Simulation summary

Within PW91, TiTaCoAl in Pmmm is found to have a unit-cell volume of 59.48 Å³, a number of formula units Z of 1 and a volume per atom of 14.87 Å³. Cu₂RbCs₃P₂ in Pm was studied in hybrid DFT (HSE06), where its unit-cell volume equals 261.6 Å³ and its number of formula units Z equals 1.